First-principles data

[PBEsol] Mn₂NiS₂Se [No. 156] (remark: doubtful; another spin order may be lower): magnetic moment = 7.40 μB per formula unit
[PBE] full-Heusler Co₂ZrSn: magnetic moment = 2.0 μB per formula unit
[PW91] MnAs₂FeO₆ [No. 160] (remark: another spin order may be lower): magnetic moment = 1.0 μB per formula unit
[PBE] Fe₆Zn₂BN [No. 123] (remark: another spin order may be lower): magnetic moment = 8.79 μB per formula unit
[r²SCAN] Ta₂Ru₃ [No. 10]: magnetic moment = 0.00 μB per formula unit
[r2SCAN+U] LiNiCr(PO4)2 [Pc] (remark: the magnetic order is undecided): magnetic moment = 1.00 μB per formula unit
[rSCAN] MnAlSi [No. 129]: magnetic moment = 1.84 μB per formula unit
[r2SCAN+rVV10] orthorhombic silver aluminate: magnetic moment = 0.00 μB per formula unit
[PBEsol] TiCr4As3S [C2/m]: magnetic moment = 0.00 μB per formula unit
[HSE06] double perovskite K₂NaAlH₆: magnetic moment = 0.00 μB per formula unit
[r²SCAN] Mn₂AlO₆ [No. 60]: magnetic moment = 5.00 μB per formula unit
[r2SCAN+rVV10] Ba₂Sr₂BiBr₅ [No. 71]: magnetic moment = 0.00 μB per formula unit
[r²SCAN] PbCu₁₆B₁₅Se₃₂ [No. 82] (remark: the magnetic order is undecided): magnetic moment = 0.89 μB per formula unit
[HSE12s] BaMoSe₃ [No. 194] (remark: another spin order may be lower): magnetic moment = 1.60 μB per formula unit
[HSE06] MgCd₃O₄ [No. 221]: magnetic moment = 0.00 μB per formula unit
[HSE06] V₂ClI₅ [No. 38] (remark: another spin order may be lower): magnetic moment = 4.0 μB per formula unit
[r²SCAN] YbCuSb [No. 194]: magnetic moment = 0.00 μB per formula unit
[PBEsol] CdCo₃O₄ [No. 115] (remark: not the ground state): magnetic moment = 8.04 μB per formula unit
[PBEsol] VNbC₂ [No. 187]: magnetic moment = 0.47 μB per formula unit
[PBE] NaPdPS₄ [No. 140]: magnetic moment = 0.00 μB per formula unit
[HSE06] ErCoCu [No. 74] (remark: doubtful: it relaxed to a cell whose proportions differ from the given one's by over 8%; another spin order may be lower): magnetic moment = 4.08 μB per formula unit
[PBEsol] TlLaO(CO3) [P-6m2]: magnetic moment = 0.00 μB per formula unit
[r²SCAN] AlCo₂Ni [No. 11] (remark: another spin order may be lower): magnetic moment = 3.41 μB per formula unit
[r2SCAN+U+rVV10] Cs₃MnI₅ [No. 140] (remark: the magnetic order is undecided): magnetic moment = 5.00 μB per formula unit
[MS1] Heusler NbCo₂Ga: magnetic moment = 2.0 μB per formula unit
[r2SCAN+U] BaY2CoO5 [P21/c]: magnetic moment = 0.00 μB per formula unit
[r²SCAN] Y₁₀In₃Sn₃ [No. 189]: magnetic moment = 0.69 μB per formula unit
[PBE] LiNiFeF₆ [No. 12]: magnetic moment = 3.00 μB per formula unit
[r²SCAN] Tl₂Sn₂TaO₅ [No. 65]: magnetic moment = 0.00 μB per formula unit
[HSE12s] titanium arsenide [No. 187] (remark: another spin order may be lower): magnetic moment = 0.94 μB per formula unit
[PBE] MnAl₂B₆ [No. 166] (remark: other calculations of this phase find no net moment): magnetic moment = 0.97 μB per formula unit
[r2SCAN+rVV10] ZnAlAsTe [No. 160]: magnetic moment = 0.00 μB per formula unit